Simulation summary

SrGa2Sn (space group Pnma) by r²SCAN → energy above hull 68 meV/atom, cohesive energy 3.14 eV/atom, states at Fermi level 0.25 per eV per atom, unenhanced Sommerfeld coefficient 2.36 mJ/(mol K²), density 5.65 g/cm³, formation energy with spin-orbit coupling -0.458 eV/atom